compound  space group  functional  remark  net magnetic moment [μB/formula unit]
K4S3Cl2  Cmc2_1  r2SCAN+rVV10  -  0.00
SiSb  C2/m  r2SCAN+D4  -  0.00
NdRhSe3  P21/m  DFT-r2SCAN  4f moments left out  0.00
MoTa2O7  C2/c  r2SCAN+U  the magnetic order is undecided  2.0
Hf6Sc2Ba9O23F2  I4/mmm  DFT-r2SCAN  -  0.00
Co3HfB2  P6/mmm  DFT-PBEsol  -  0.00
PdPtInPb  Cmcm  DFT-r2SCAN  -  0.00
AuCu7GdLa23O48  Cm  r2SCAN+U  the magnetic order is undecided  7.00
TlCu5V3O13  P-1  r2SCAN+U  -  0.00
FeTiB  P-62m  DFT-r2SCAN  -  0.00
RhTe4  P21/c  DFT-r2SCAN  -  0.00
Cd2SbBr  I-42d  HSE06+D3  -  0.00
MnTa2  I4/mcm  r2SCAN+rVV10  -  1.35
Ga3Zr5  P6_3/mcm  r2SCAN+rVV10  -  1.17
SnRh4La2Sb3  P4mm  DFT-r2SCAN  the magnetic order is undecided  0.73
Rb3Tl3CuCl8  C2/m  r2SCAN+U+rVV10  -  1.00
UPO4Cl  Cmcm  DFT-r2SCAN  -  2.00
V3Zn2O8  P6_3mc  r2SCAN+U  the magnetic order is undecided  3.00
TiNbO4  P-4m2  DFT-PBEsol  another spin order may be lower  0.91
Fe2Mn3O6  C2/m  r2SCAN+U+rVV10  -  0.00
BiEu2Na3S6  C2/m  HSE12s  another spin order may be lower  12.0
Sc2MgO4  Fd-3m  r2SCAN+rVV10  -  0.00
B2 FeCo  Pm-3m  DFT (LDA)  -  4.40
Hg3OCl4  P2_13  r2SCAN+rVV10  -  0.00